Q: What does PET-OMat-S (machine-learned potential) give for Hf$_2$Ti$_4$NiSb (space group #6)?
A: The unit-cell volume is 142.4 Å³ and the number of formula units Z is 1.

Task: estimate the DFT-PBEsol result for Ti3Mo3Ge2Si (space group P-62m).
Answer: cell volume V 136.0 Å³, number of atoms in the cell 9 and volume per atom 15.11 Å³

Q: What does DFT-r2SCAN give for Li$_3$Er$_3$Sb$_4$ (space group #220)?
A: The cell volume V (Z = 4) is 905.6 Å³ and the volume per atom is 22.64 Å³.

Task: estimate the DFT-r2SCAN result for Ac$_7$Rh$_5$ (space group #12).
Answer: unit cell volume (Z = 2) 739.2 Å³

Q: What does WC give for CsBH$_4$ (space group #216)?
A: The unit cell volume (Z = 4) is 372.0 Å³.

Q: What does r2SCAN+D3(BJ) give for TaWS$_3$Se (space group #156)?
A: The unit cell volume is 231.8 Å³ and the number of formula units Z is 2.

Task: estimate the DFT-r2SCAN result for NaPdF$_3$ (space group #2).
Answer: unit cell volume 279.4 Å³, number of formula units Z 4 and volume per atom 13.97 Å³

Task: estimate the DFT-PBE result for ZrSi$_7$C$_8$ (space group #160).
Answer: unit cell volume (hexagonal axes, Z = 3) 536.8 Å³

Q: What does PET-MAD-S 1.6 (machine-learned potential) give for K2CuBi (space group Cmcm)?
A: The unit-cell volume (Z = 4) is 549.0 Å³.

Task: estimate the DFT (LDA) result for stannite Ag2ZnSiSe4 (space group I-42m).
Answer: volume of the conventional unit cell (Z = 2) 363.9 Å³

Task: estimate the DFT (LDA) result for antifluorite Li$_2$Se.
Answer: unit cell volume (Z = 4) 200.4 Å³

Q: What does r2SCAN+rVV10 give for CaMnSi (space group #129)?
A: The cell volume V (Z = 2) is 123.0 Å³.